{"compound": "tetragonal intermetallic Na4HgCd2Zn", "space_group": "P-4m2, no. 115", "system": "treated as non-magnetic", "method": "r2SCAN meta-GGA", "E_f [eV per atom]": -0.09}
{"compound": "PbP2O7", "space_group": "P212121", "method": "r2SCAN meta-GGA", "density [g/cc]": 4.51, "formation energy ΔEcp relative to the most competing phases [meV atom⁻¹]": 81, "cohesive energy Ec [eV per atom]": 4.84}
{"compound": "monoclinic calcium manganese oxide (Ca4Mn3O9)", "space_group": "Cm, no. 8", "method": "r2SCAN meta-GGA", "largest local moment [μB]": 3.91, "μ0M [T]": 0.00, "energy of the lowest non-ferromagnetic order relative to the ferromagnetic state [meV per magnetic atom]": -155.3}
{"compound": "monoclinic Zr2PdSeS3", "space_group": "Pm, no. 6", "method": "r2SCAN meta-GGA", "electron band mass [m_e]": 0.50}
{"compound": "tetragonal intermetallic Zr2Ag", "space_group": "I4/mmm, no. 139", "method": "r2SCAN meta-GGA", "density [g/cc]": 7.55, "formation energy ΔEcp relative to the most competing phases [meV atom⁻¹]": -16, "cohesive energy Ec [eV per atom]": 4.85, "DOS at the Fermi level [per eV per atom]": 0.52}
{"compound": "orthorhombic lanthanum cobalt hydride (LaCo2H6)", "space_group": "Cmmm, no. 65", "method": "r2SCAN meta-GGA", "density [g/cc]": 5.66, "formation energy ΔEcp relative to the most competing phases [meV atom⁻¹]": 53, "cohesive energy Ec [eV per atom]": 3.41}
{"compound": "cubic thorium monoarsenide (ThAs)", "space_group": "Fm-3m, no. 225", "method": "PET-MAD, quasi-harmonic to first order, on a structure that the potential relaxed and DFT didn't", "orientationally averaged coefficient of linear thermal expansion α at 300 K from a machine-learned interatomic potential [ppm/°C]": 8.1, "average linear CTE (300–1000 K, MLIP) [ppm/°C]": 8.3, "Grüneisen parameter γ at 300 K (MLIP)": 1.56, "thermal pressure coefficient αK_T at 300 K (MLIP) [MPa/K]": 2.29, "αa(300 K) from a machine-learned interatomic potential [ppm/°C]": 8.1, "αb (300 K, MLIP) [ppm/°C]": 8.1}
{"compound": "rhombohedral strontium gallium tin oxide (SrGa2SnO6)", "space_group": "R-3, no. 148", "method": "r2SCAN meta-GGA", "electron band mass [m_e]": 0.37}
{"compound": "cubic yttrium hexaboride (YB6)", "space_group": "Pm-3m, no. 221", "method": "DFT (PBE)", "density of electronic states g(E) within roughly 0.2 eV on either side of the Fermi level [states/eV per atom]": 0.123}
{"compound": "tetragonal silver indium aluminum telluride (Ag2InAlTe4)", "space_group": "I-4, no. 82", "method": "r2SCAN+rVV10", "frequency of the softest optical mode at the Brillouin-zone center [cm^-1]": 27, "highest zone-centre vibrational frequency including the LO shift [cm^-1]": 315}
{"compound": "hexagonal intermetallic NiAg3", "space_group": "P-6m2, no. 187", "method": "DFT (PBEsol)", "frequency of the lowest Γ-point optical mode (negative values denote imaginary frequencies) [cm^-1]": 52.88}
{"compound": "monoclinic NaOH·2H2O", "space_group": "Cm, no. 8", "method": "r2SCAN+rVV10", "E_f [eV per atom]": -1.22}
{"compound": "hexagonal radium strontium chloride (Ra2SrCl6)", "space_group": "P-62m, no. 189", "method": "r2SCAN+rVV10", "E_f [eV per atom]": -2.96}
{"compound": "wurtzite ZnO", "space_group": "P63mc", "method": "r2SCAN meta-GGA", "magnetization M [μB/atom]": 0.00, "observed": "ZnO (P63mc): saturation moment per atom = 0.0045 μB (298 K, defect-induced, 480 nm sputtered oxygen-tuned film; thicker films diamagnetic, SQUID magnetometry)"}
{"compound": "β-molybdenum disilicide", "method": "r2SCAN meta-GGA", "magnetization M [μB/atom]": 0.00}
{"compound": "trigonal tungsten rhenium boride (WReB7)", "space_group": "P-3m1, no. 164", "method": "r2SCAN meta-GGA", "density [g/cc]": 9.89, "formation energy ΔEcp relative to the most competing phases [meV atom⁻¹]": 19, "cohesive energy Ec [eV per atom]": 6.81, "DOS at the Fermi level [per eV per atom]": 0.10}